First-principles data

Crystal	Symmetry	Theory	Electron-phonon mass enhancement parameter λ at the r2SCAN level
Hf2TiNbGa2	No. 115	linear response in r2SCAN	0.54
Ra4Pt5Cd	C2/m	linear response in r2SCAN	0.14